{"formula": "monoclinic Bi3 Cs1 Sn1 Ti6", "sg": "C2/m", "case": "NM calculation", "xc": "r2SCAN+rVV10", "V/N [Å3/atom]": 24.0}
{"formula": "triclinic C19H20Ru", "sg": "P-1", "xc": "r2SCAN+rVV10", "electron band mass [m0]": 9.10}
{"formula": "tetragonal Ge1 Mg3 Te4", "sg": "I-42m", "xc": "r2SCAN+rVV10 and r2SCAN", "main Raman peak position [cm⁻¹]": 58, "strongest Raman peak area as % of total spectral area": 37, "absolute Raman scattering efficiency of the strongest line [×10⁻⁹ per cm per sr]": 1500, "total Raman scattering efficiency [×10⁻⁹ per cm per sr]": 4100, "mean optical dielectric constant": 6.54}
{"formula": "orthorhombic Cu1 In3 Sc2", "sg": "Pmm2", "xc": "r2SCAN meta-GGA", "V/N [Å3/atom]": 20.9}